Within r2SCAN+rVV10, La2SI2 (R-3m) is found to have a ρ of 5.50 g/cm³, a ΔE vs. competing phases of -40 meV/atom, an E_coh of 4.91 eV/atom and a density of states at the Fermi level of 0.28 per eV per atom. NaCa2N (R-3m, No. 166) was studied in r2SCAN+rVV10, where its ρ equals 1.82 g/cm³, its ΔE vs. competing phases equals 16 meV/atom, its E_coh equals 3.27 eV/atom and its density of states at the Fermi level equals 0.31 per eV per atom. Ba5Au4P5 (R-3m, No. 166) (NM calculation) was studied in DFT (PBE), where its V/N equals 27.5 Å³/atom. Rb4BaSrAg2 (R3m) was studied in r2SCAN+rVV10, where its ΔEf equals -0.08 eV/atom. pyrite FeS2 (Pa-3) (at 5 GPa) was studied in DFT (PBEsol), where its G_Hill equals 161.9 GPa, its Young's modulus (Voigt–Reuss–Hill average) equals 385.1 GPa, its elastic constant C11 equals 499.6 GPa, its elastic constant C12 equals 59.76 GPa and its elastic constant C44 equals 131.7 GPa. Experimentally, FeS2 (Pa-3) at ambient pressure has a C12 of 31 GPa (single crystal, ultrasonic). Experimentally, FeS2 (pyrite, Pa-3) at ambient pressure has a shear modulus of 132.5 GPa (isotropic polycrystalline average), a Young's modulus of 286.8 GPa (298 K, average value), a C11 of 381.8 GPa (single crystal, 298 K) and a C44 of 114 GPa (single crystal, 298 K). Within r2SCAN+rVV10, NaTiF5 (P2_1/m, No. 11) is found to have a shear elastic modulus of 19.9 GPa and a modulus of elasticity of 50 GPa. CeNiCl6 (R-3) was studied in r2SCAN+U, where its ΔEf equals -1.71 eV/atom. BaSrPd4As4 (Cmmm, No. 65) was studied in DFT (PBEsol), where its calculated Eg equals 0.00 eV. Cs2Rb5CuF9 (C2/m, No. 12) was studied in r2SCAN meta-GGA, where its calculated Eg equals 2.33 eV. Hf2TiC3 (P-3m1, No. 164) was studied in DFT (PBE), where its ΔEf equals -0.94 eV/atom. CsN3 (R-3m, No. 166) was studied in r2SCAN meta-GGA, where its V/N equals 21.2 Å³/atom. Within DFT (PBE), CsPt2Cd (P6_3/mmc, No. 194) is found to have a total magnetic moment per atom of 0.00 Bohr magnetons per atom. Within r2SCAN+U, Mn2FeRuO6 (R3, No. 146) is found to have a V/N of 10.7 Å³/atom. NbMoN (P4/nmm, No. 129) was studied in optB86b-vdW, where its total magnetic moment per atom equals 0.00 Bohr magnetons per atom. Within DFT (PBEsol), Zn4SSeTe2 (P3m1, No. 156) is found to have a conduction-band effective mass of 0.11 m_e. MgZnO2 (I4_1/amd, No. 141) was studied in r2SCAN meta-GGA, where its V/N equals 9.5 Å³/atom. A sheet of ZrTe2 (P-3m1) (3 layers) was studied in PBE+D3(BJ), where its cleaving energy equals 0.61 J/m². Within r2SCAN, for the best-conducting or the mean polarisation, SrNiSn2 (Cmcm) (remark: above a zero of ε1 at 1.90 eV that is too damped to count) is found to have a lowest plasmon energy for the most conductive or the average polarisation of 12.53 eV. HfOs2 (Fd-3m, No. 227) was studied in DFT (PBE), where its ρ equals 18.39 g/cm³, its ΔE vs. competing phases equals 123 meV/atom, its E_coh equals 8.06 eV/atom and its density of states at the Fermi level equals 1.01 per eV per atom. Within HSE06 hybrid DFT, Ga5As2PS3 (Pmm2, No. 25) is found to have a calculated Eg^dir of 2.06 eV. Within r2SCAN meta-GGA, Zr5Be2C5 (R-3m, No. 166) is found to have a ρ of 6.28 g/cm³, an E_coh of 6.99 eV/atom and a density of states at the Fermi level of 0.118 per eV per atom. Hf3ZrMoWN6 (R3, No. 146) was studied in r2SCAN meta-GGA, where its ρ equals 12.08 g/cm³, its average nearest-neighbor distance ⟨dNN⟩ equals 2.230 angstrom, its a equals 5.216 angstrom, its cell parameter along the c axis equals 17.34 angstrom, its average distance d_avg from Mo to the 6 nearest atoms equals 2.247 angstrom and its average distance d_avg from W to the 6 nearest atoms equals 2.221 angstrom. CeTi2O6 (P-31m, No. 162) was studied in r2SCAN meta-GGA, where its total magnetic moment per atom equals 0.00 Bohr magnetons per atom. CsSnF5 (Cm) was studied in r2SCAN meta-GGA, where its ρ equals 4.99 g/cm³.